Calculations on orthorhombic AlInGa2P3As (space group Imm2) with PET-OMat-S (machine-learned potential) yield a unit cell volume of 732.9 Å³, a number of formula units Z of 4 and a volume per atom of 22.90 Å³.
With r²SCAN, we obtain for monoclinic Y2Pt2In3 (space group C2/m) a unit cell volume (Z = 2) of 310.1 Å³ and a volume per atom of 22.15 Å³.